Calculated properties

Calculations on a neutral vacant In site (site 4 of 5) in ordered In$_{0.625}$Al$_{0.375}$Sb [Cm] (supercell of 48 atoms) with MS-PBEl (remark: doubtful: the moment doesn't fit the electron count, so bands are partly filled on this k-mesh) yield a net spin moment of the cell of 0.539 μB and a largest spin moment on one atom of 0.053 μB. Calculations on Ti on the Al site in Sr$_{3}$Al$_{2}$P$_{4}$ [C2/c] (dopant: Ti, 12.5%) with DFT-PBEsol yield a net spin moment of the cell of 1 μB and a largest spin moment on one atom of 0.452 μB. With rMGGAC, we obtain for Sb substituting for Si in akimotoite (MgSiO3) [R-3] (1 in 8) a net spin moment of the cell of 1.003 μB and a largest spin moment on one atom of 0.289 μB. With vdW-DF, we obtain for Ga substituting for Sn (site 1 of 2) in Sn2PtS3Se3 [P3m1] (12.5% Ga) (remark: doubtful: the moment doesn't fit the electron count, so bands are partly filled on this k-mesh) a net spin moment of the cell of 0.573 μB and a largest spin moment on one atom of 0.051 μB. Calculations on a neutral vanadium-on-Br antisite defect (next to 3 V) in a sheet of V$_{2}$CdBr$_{6}$ (supercell of 27 atoms) with DFT (LDA) (remark: not the ground state; doubtful) yield a net spin moment of the cell of 12 μB and a largest spin moment on one atom of 2.758 μB. Calculations on Rh on the Si site in InSiTe$_{3}$ [P$\bar{3}$1m] (on 1 of 6 sublattice sites) with r2SCAN+rVV10 (remark: doubtful) yield a net spin moment of the cell of 0.500 μB and a largest spin moment on one atom of 0.196 μB. Calculations on Zn on the Ga site (next to 1 In, 2 S and 1 Se) in a sheet of In$_{3}$Ga$_{3}$SSe$_{5}$ (on 1 of 9 sublattice sites) with BEEF-vdW yield a net spin moment of the cell of 1 μB and a largest spin moment on one atom of 0.153 μB. With MS-PBEl, we obtain for Cl on the O site (site 2 of 3) in α-BaZrP$_{2}$O$_{8}$ [C2/m] (on 1 of 32 sublattice sites) a net spin moment of the cell of 1 μB and a largest spin moment on one atom of 0.337 μB.